Computed values

Within r²SCAN, tetragonal Cu2RhHf (#123) is found to have a magnetic moment of 0.00 μB/formula unit.
Within PBE, B2 NiMn (Pm-3m) is found to have a total spin moment per formula unit of 4.42 μB.
L12 Pt3Cr was studied in HSE12s, where its total magnetic moment equals 2.66 μB/formula unit.
orthorhombic Ni3PtRu2Co (#44) was studied in r²SCAN (remark: another spin order may be lower), where its net moment per formula unit equals 5.41 μB.